Calculated properties

Formula	Symmetry	Functional	Remark	Result
Zr4AgZn	P4/mmm	r2SCAN meta-GGA	-	unit cell volume 124.9 Å³; number of atoms in the cell 6
hexagonal Ag2O	-	r²SCAN+rVV10	-	volume of the conventional unit cell 41.79 Å³; number of atoms in the cell 3
W5GeSi2	Ima2	DFT (PBEsol)	-	unit cell volume (32 atoms) 462.2 Å³
VNbO4	C2/c	SevenNet-0 (machine-learned potential)	-	unit cell volume 268.6 Å³; number of atoms in the cell 24
NaGaH2	Pnma	r2SCAN meta-GGA	-	unit cell volume 229.6 Å³; number of formula units Z 4
TaNbSe5	C2/m	DFT (PBEsol)	-	cell volume 772.9 Å³; number of atoms in the cell 28
TiTaN3	C2/m	r2SCAN meta-GGA	-	unit cell volume (40 atoms) 486.0 Å³
InScNAs	P3m1	DFT (PBE)	-	cell volume (Z = 1) 83.30 Å³; volume per atom 20.82 Å³
Sc6PdIn3	P21/m	r2SCAN meta-GGA	-	volume of the conventional unit cell (20 atoms) 441.4 Å³
WMoSi4	P-1	DFT (PBEsol)	-	unit cell volume 80.01 Å³; number of formula units Z 1
VNi2Zn	Cmmm	r2SCAN meta-GGA	-	unit cell volume 92.63 Å³; number of formula units Z 2; volume per atom 11.58 Å³
IrCu3	C2/m	DFT (PBEsol)	-	volume of the conventional unit cell 97.71 Å³; number of formula units Z 2
Ni2TeSe3	R-3m	optPBE-vdW	-	volume of the unit cell (hexagonal axes, 36 atoms) 767.6 Å³
NbRh5	Cmmm	PET-OMAD-S (machine-learned potential)	-	conventional cell volume (12 atoms) 168.0 Å³
ZnCuSnSiAs4	I-4	DFT-LDA	-	unit cell volume (Z = 2) 350.7 Å³; volume per atom 21.92 Å³
Ga2SiTe	P3m1	DFT (PBE)	-	cell volume V 107.4 Å³; number of atoms in the cell 4
Hf2ZrC3	P-3m1	PET-MAD-S 1.6 (machine-learned potential)	-	unit cell volume 76.32 Å³; number of formula units Z 1
NiLa3O	Pm-3m	HSE12s	-	volume of the unit cell (5 atoms) 122.0 Å³
Fe2Co2Pd3Ni	P2/m	PW91	-	unit cell volume 104.4 Å³; number of atoms in the cell 8
YCuSe2	Pnma	DFT (PBEsol)	-	conventional cell volume (16 atoms) 360.2 Å³
BeZn2F6	C222	SevenNet-l3i5+D3(BJ) (machine-learned potential)	-	unit-cell volume 336.9 Å³; number of formula units Z 2
HfZrSn	P-62m	r2SCAN meta-GGA	-	unit cell volume 203.2 Å³; number of atoms in the cell 9; volume per atom 22.58 Å³
ThTe2	Pnma	r²SCAN+rVV10	-	volume of the unit cell (Z = 4) 379.7 Å³
Ba3Mn2Ni4As6	I4mm	r2SCAN meta-GGA	-	unit cell volume 619.2 Å³; number of atoms in the cell 30
LaAcSe2I2	R-3m	HSEsol	-	cell volume V (hexagonal axes, Z = 6) 1412 Å³; volume per atom 39.23 Å³
MnFe2Si3	Cmmm	PET-OMat-S (machine-learned potential)	-	unit cell volume (Z = 2) 159.1 Å³
Ac2HfN2Se2	I4/mmm	HSE06 hybrid DFT	-	volume of the unit cell 296.1 Å³; number of atoms in the cell 14; volume per atom 21.15 Å³
Sr2ThLi2S5	C2/m	DFT (PBEsol)	-	conventional cell volume 449.2 Å³; number of atoms in the cell 20
beta-W-type Nb3In	-	r2SCAN meta-GGA	-	unit cell volume (Z = 2) 149.7 Å³; volume per atom 18.71 Å³
HfSnO4	Pmmm	r2SCAN meta-GGA	-	unit cell volume (Z = 2) 148.2 Å³
CrH2	Fm-3m	PET-OMat-S (machine-learned potential)	not the ground state	unit cell volume (Z = 4) 70.65 Å³
VTlH	Pmmn	r2SCAN meta-GGA	-	cell volume 549.4 Å³; number of atoms in the cell 36